Simulation summary

Task: estimate the LAK result for Cd1 K4 Sb2 in R-3m.
Answer: volume of the conventional unit cell (hexagonal axes) 968.3 Å³, number of formula units Z 3 and volume per atom 46.11 Å³

Task: estimate the DFT (PBE) result for Li13 Sn5 in P-3m1.
Answer: cell volume 325.4 Å³ and number of formula units Z 1

Task: estimate the DFT-LDA result for Cl3 Cu4 I1 in P-43m.
Answer: cell volume V 159.7 Å³ and number of formula units Z 1

Task: estimate the r2SCAN meta-GGA result for Ca3 In1 Mg2 in Cmmm.
Answer: cell volume 360.0 Å³ and number of formula units Z 2

Q: What does DFT-LDA give for S1 Se1 Ti1 in Pnma?
A: The volume of the conventional unit cell (12 atoms) is 228.0 Å³ and the volume per atom is 19.00 Å³.

Q: What does r2SCAN meta-GGA give for B2 ZrRu in Pm-3m?
A: The unit cell volume is 34.66 Å³ and the number of formula units Z is 1.

Q: What does r2SCAN meta-GGA give for Al1 In1 Mg3 in Pnma?
A: The volume of the unit cell (20 atoms) is 419.4 Å³.

Q: What does HSE12s give for Ag2 La2 O5 in C2/m?
A: The unit cell volume (Z = 2) is 271.4 Å³.

Q: What does PET-OMAD-S (machine-learned potential) give for Al1 B16 Ga7 in P6/mmm?
A: The cell volume V (24 atoms) is 229.8 Å³ and the volume per atom is 9.577 Å³.

Q: What does vdW-DF-cx give for alpha-BiB<sub>3</sub>O<sub>6</sub>?
A: The unit cell volume is 220.0 Å³ and the number of atoms in the cell is 20.

Task: estimate the PBE+D3(BJ) result for S4 Sn1 W1 in Pmma.
Answer: conventional cell volume (12 atoms) 240.1 Å³

Task: estimate the DFT (PBEsol) result for HfMgTi2P2 in I4mm.
Answer: cell volume 190.8 Å³ and number of formula units Z 2